Computed values

## beta-K₂Te₂
HSE06 + spin-orbit coupling results
undoped Seebeck coefficient with scattering by density of states (600 K): -593 μV/K
undoped Seebeck coefficient with scattering by density of states (900 K): -462 μV/K

## orthorhombic SrCaZnSbP (No. 36)
r2SCAN + spin-orbit coupling results
remark: The undoped crystal's own electrons and holes change the coefficient by 10 μV/K or more up to 10¹⁸ per cm³ at 600 K and up to 10¹⁹ at 900 K, and the second set's often at heavier doping and lower temperature too. Those values hang on the gap, and on giving electrons and holes the same relaxation time. r2SCAN usually makes a gap too narrow. HSE06 gives these bands a gap of 0.61 eV
undoped Seebeck coefficient with scattering by density of states (300 K): 541 μV/K
undoped Seebeck coefficient with scattering by density of states (600 K): 291 μV/K
undoped Seebeck coefficient with scattering by density of states (900 K): 201 μV/K

## enargite-type Cu₃PS₄
r2SCAN + spin-orbit coupling results
remark: The undoped crystal's own electrons and holes change the coefficient by 10 μV/K or more up to 10¹⁸ per cm³ at 900 K, and the second set's often at heavier doping and lower temperature too. Those values hang on the gap, and on giving electrons and holes the same relaxation time. r2SCAN usually makes a gap too narrow. HSE06 gives these bands a gap of 2.24 eV
undoped Seebeck coefficient with scattering by density of states (900 K): -104 μV/K

## Ba2CaGa2P4 (C2/m)
r2SCAN + spin-orbit coupling results
remark: The undoped crystal's own electrons and holes change the coefficient by 10 μV/K or more up to 10¹⁹ per cm³ at 600 K and up to 10²⁰ at 900 K, and the second set's often at heavier doping and lower temperature too. Those values, of which some even have their sign reversed, hang on the gap, and on giving electrons and holes the same relaxation time. r2SCAN usually makes a gap too narrow. HSE06 gives these bands a gap of 0.86 eV
undoped Seebeck coefficient with scattering by density of states (300 K): -782 μV/K
undoped Seebeck coefficient with scattering by density of states (600 K): -409 μV/K
undoped Seebeck coefficient with scattering by density of states (900 K): -296 μV/K

## Hg4CdS5 (P3m1)
r2SCAN + spin-orbit coupling results
remark: The undoped crystal's own electrons and holes change the coefficient by 10 μV/K or more up to 10¹⁹ per cm³ at 300 K, up to 10²⁰ at 600 K and up to 10²⁰ at 900 K, and the second set's often at heavier doping and lower temperature too. Those values, of which some even have their sign reversed, hang on the gap, and on giving electrons and holes the same relaxation time. r2SCAN usually makes a gap too narrow
undoped Seebeck coefficient with scattering by density of states (300 K): -84 μV/K
undoped Seebeck coefficient with scattering by density of states (600 K): -51 μV/K
undoped Seebeck coefficient with scattering by density of states (900 K): -40 μV/K

## orthorhombic Na₂CuP (No. 63)
r2SCAN + spin-orbit coupling results
remark: The undoped crystal's own electrons and holes change the coefficient by 10 μV/K or more up to 10¹⁹ per cm³ at 900 K, and the second set's often at heavier doping and lower temperature too. Those values hang on the gap, and on giving electrons and holes the same relaxation time. r2SCAN usually makes a gap too narrow. HSE06 gives these bands a gap of 1.31 eV
undoped Seebeck coefficient with scattering by density of states (600 K): -670 μV/K
undoped Seebeck coefficient with scattering by density of states (900 K): -462 μV/K

## Y2ZnSe4 (Fd-3m)
r2SCAN + spin-orbit coupling results
remark: The undoped crystal's own electrons and holes change the coefficient by 10 μV/K or more up to 10¹⁸ per cm³ at 600 K and up to 10¹⁹ at 900 K, and the second set's often at heavier doping and lower temperature too. Those values, of which some even have their sign reversed, hang on the gap, and on giving electrons and holes the same relaxation time. r2SCAN usually makes a gap too narrow. HSE06 gives these bands a gap of 0.91 eV
undoped Seebeck coefficient with scattering by density of states (300 K): -840 μV/K
undoped Seebeck coefficient with scattering by density of states (600 K): -440 μV/K
undoped Seebeck coefficient with scattering by density of states (900 K): -306 μV/K